Computed values

formula  symmetry  theory  remark  result
SbScF6  R-3  PET-MAD-S 1.6+D3(BJ) (machine-learned potential)  doubtful: it relaxed to a cell whose proportions differ from the given one's by over 8%  unit cell volume (hexagonal axes, 24 atoms) 365.8 Å³; volume per atom 15.24 Å³
V2GaC  P63/mmc  HSE06  -  unit cell volume 92.70 Å³; number of atoms in the cell 8; volume per atom 11.59 Å³
CsCu2I3  Cmcm  B3LYP  it relaxed far from the starting structure  volume of the conventional unit cell 1005 Å³; number of formula units Z 4
LiBa4Ta3O12  P63mc  r²SCAN+rVV10  -  conventional cell volume (40 atoms) 550.8 Å³; volume per atom 13.77 Å³
cuprite-type Ag2O  Pn-3m  MACE-MPA-0 (machine-learned potential)  -  unit-cell volume 112.9 Å³; number of atoms in the cell 6
Na3TlGeO4  P212121  LDA  -  cell volume 584.3 Å³; number of atoms in the cell 36
CdHgS2  R3m  PET-OMAD-S (machine-learned potential)  -  unit cell volume (hexagonal axes) 300.2 Å³; number of formula units Z 3
K3AlH6  P21/c  HSE06  -  cell volume (Z = 2) 307.6 Å³
Sc2Cr4Ga3C3  C2/c  r2SCAN  -  volume of the unit cell (Z = 4) 604.3 Å³; volume per atom 12.59 Å³
BaSrScTaO6  P42/mmc  PBEsol  -  unit cell volume (Z = 2) 267.7 Å³
MgCd3Hg2S6  P3m1  HSE06  -  cell volume V (Z = 1) 302.3 Å³
Pb2Cu2ZnO2S2  I4/mmm  MACE-MPA-0 (machine-learned potential)  -  unit cell volume (Z = 2) 297.8 Å³
V5Si3B  P63/mcm  r2SCAN  -  cell volume 214.0 Å³; number of formula units Z 2
Ir6Cu3Mg2Zn  Cmm2  HSE06  -  unit cell volume (24 atoms) 338.8 Å³
In3AlGa2P6  Cm  PET-MAD-S 1.6 (machine-learned potential)  -  conventional cell volume 549.5 Å³; number of formula units Z 2
InAs  P4/nmm  HSE06+D3(BJ)  -  volume of the conventional unit cell (4 atoms) 89.77 Å³; volume per atom 22.44 Å³